DFT-r2SCAN predicts that IrCrSi2 in No. 33 has a calculated density of 9.13 g/cm3, a formation energy with respect to competing phases of 61 meV per atom, an E_coh per atom of 5.47 eV atom⁻¹ and a DOS(EF) of 0.39 per eV per atom.